Computed values

tetragonal Y2TiSi2 (space group P4/mbm) by r2SCAN meta-GGA (remark: metallic, and in good metals electrons carry most of the heat) => Pugh ratio (K/G) 1.36, P-wave velocity VP 6.44 km s⁻¹, sound velocity vT (shear mode) 3.93 km s⁻¹, mean sound speed 4.34 km s⁻¹, Debye temperature θD 466 K, theoretical minimum κL 1.0 W/(m K)
InAsSe3 (space group Cmc21), As on In's site, in the growth that favours it most by r2SCAN+rVV10 with HSE06 band edges (remark: further charges may be stable) => E_form at the VBM (q = 0) 0.26 eV
Pt(111)/KCl(100) stack, lattice match 2 by r2SCAN+rVV10 (remark: this method failed a lab check: work of separation) => interfacial work of separation 0.509 J/m²
monoclinic Ta4BSe5 (space group C2/m) by r2SCAN meta-GGA => stiffness coefficient c11 123 GPa, stiffness coefficient c12 25.9 GPa, stiffness coefficient c13 24.4 GPa, stiffness coefficient c22 224 GPa, stiffness coefficient c23 55.9 GPa, stiffness coefficient c33 166 GPa
Ge2OF4 (space group Cc) by r2SCAN meta-GGA (remark: signs depend on the cell's orientation) => second-harmonic generation coefficient d31 -1.01 pm/V, second-harmonic generation coefficient d12 -0.71 pm/V, second-harmonic generation coefficient d11 0.35 pm/V, second-harmonic generation coefficient d33 0.33 pm/V, second-harmonic generation coefficient d13 0.11 pm/V, second-harmonic generation coefficient d32 0.10 pm/V
orthorhombic HfTiSb (space group Pnma) by r2SCAN meta-GGA => Vzz(Hf) 4.96 ×10²¹ V/m², EFG asymmetry parameter η at the Hf site 0.72, absolute value of eQV_zz/h at the hafnium nucleus 404 MHz, max. NQR freq. (Hf) 81.9 MHz, Vzz(Ti) -2.28 ×10²¹ V/m², EFG asymmetry parameter η at the Ti site 0.50
Au3In2Sn (space group P21/m) by r2SCAN meta-GGA => partial DOS of Au 5d states at EF per eV and Au atom 0.075, partial DOS of In 5s states at EF per eV and In atom 0.13, partial DOS of In 5p states at EF per eV and In atom 0.36, partial DOS of Sn 5s states at EF per eV and Sn atom 0.081, partial DOS of Sn 5p states at EF per eV and Sn atom 0.50
RuCo3Ag (space group R3m), at 2 GPa by GGA-PBEsol => density of states within about 0.2 eV of the Fermi energy 1.166 states/eV per atom, spin polarization near the Fermi level -34.16 %, largest single-site spin moment (m_max) 1.680 μB